compound; space group; case; functional; remark; result
PtZr/Al2O3; -; -; r2SCAN; "a learned potential made the glass; this method failed a lab check: effective work function on HfO₂"; effective work function 3.92 eV
BaMg2Bi2; P-3m1; Fe on Mg's site; r2SCAN+rVV10 with HSE06 band edges; -; "zero phonon line (hole capture at charge -1) 0.87 eV; relaxation energy (hole capture at charge -1) 0.15 eV; mean phonon energy (hole capture at charge -1) 18 meV; lower bound on the Huang Rhys factor (hole capture at charge -1) 8.7; classical barrier to nonradiative capture (hole capture at charge -1) 0.82 eV; emission peak if radiative (hole capture at charge -1) 0.71 eV"